1. LiCo$_{2}$O$_{4}$ (space group C2/c, no. 15): r2SCAN+U shear modulus G 81.1 GPa, elastic modulus 209 GPa, Poisson ratio (ν) 0.29, ρ 4.96 g/cm3, B 162 GPa, elastic anisotropy index Aᵁ 0.32
2. B32 NaIn: r2SCAN shear modulus G 17.4 GPa, elastic modulus 43.3 GPa, Poisson ratio (ν) 0.24, ρ 4.66 g/cm3, B 28.1 GPa, elastic anisotropy index Aᵁ 1.1 [expt.: density 4.7 g/cm³ (B32)]